First-principles data

Compound, Symmetry, Method, Result
Ti2Co2Sn, Cmmm, r2SCAN meta-GGA, closest Co–Co contact distance 2.50 angstrom; shortest Co–Sn bond length 2.51 angstrom; shortest Ti–Co bond length 2.52 angstrom
monoclinic Sr2PrSbO6, P21/c, r2SCAN meta-GGA, shortest Sb–O bond length 1.99 angstrom; shortest Pr–O bond length 2.35 angstrom; shortest Sr–O bond length 2.52 angstrom
monoclinic CdGe2Br6, C2/m, r²SCAN+rVV10, shortest Cd–Br bond length 2.78 angstrom; shortest Ge–Br bond length 2.80 angstrom
orthorhombic intermetallic InSn4, Cmmm, r2SCAN meta-GGA, closest In–In contact distance 3.03 angstrom; closest Sn–Sn contact distance 3.03 angstrom